First-principles data

According to r2SCAN+rVV10 with HSE06 band edges, a hexagonal C(0001) contact to BaNiF$_{6}$(11$\bar{2}$0) (remark: this method failed a lab check: a barrier's change between two metals on one substrate) has a Schottky barrier height for electrons of 0.53 eV and a Schottky barrier height for holes of 3.45 eV.
According to r2SCAN with HSE06 band edges, an IrGe/ZnS(110) Schottky contact (remark: this method failed a lab check: a barrier's change between two contacts on one III–V crystal; this method failed a lab check: a barrier's change between two nitrides or other such compounds on Si or Ge) has a Schottky barrier height for electrons of 1.73 eV and a Schottky barrier height for holes of 1.62 eV.
At the r2SCAN+rVV10 with HSE06 band edges level, Fm-3m PtIn2(111) on Fm-3m CaS(100) (remark: this method failed a lab check: a barrier's change between two metals on one substrate) shows a Schottky barrier height for electrons of 1.08 eV and a Schottky barrier height for holes of 2.31 eV.
At the r2SCAN+rVV10 with HSE06 band edges level, a Ru(0001) contact to Ge$_{2}$Sb$_{2}$Te$_{5}$(0001) (remark: this method failed a lab check: a barrier's change between two metals on one substrate) shows a Schottky barrier height for electrons of 0.01 eV and a Schottky barrier height for holes of 0.32 eV.
According to r2SCAN+rVV10 with HSE06 band edges, a hexagonal La(0001) contact to CsPbF$_{3}$(100), lattice match 2 (remark: this method failed a lab check: a barrier's change between two metals on one substrate) has a Schottky barrier height for electrons of 0.981 eV and a Schottky barrier height for holes of 1.78 eV.
At the r2SCAN+rVV10 with HSE06 band edges level, a Li(110) contact to Lu$_{2}$O$_{3}$(110) (remark: this method failed a lab check: a barrier's change between two metals on one substrate) shows a Schottky barrier height for electrons of 0.86 eV and a Schottky barrier height for holes of 4.86 eV.
At the r2SCAN+rVV10 with HSE06 band edges level, a ZrN(100) contact to SnO(001) (remark: this method failed a lab check: a barrier's change between two metals on one substrate) shows a Schottky barrier height for electrons of -0.34 eV and a Schottky barrier height for holes of 0.58 eV.
According to r2SCAN with HSE06 band edges, a PtSi/c-BN(110) Schottky contact (remark: this method failed its lab check) has a Schottky barrier height for electrons of 2.49 eV and a Schottky barrier height for holes of 3.30 eV.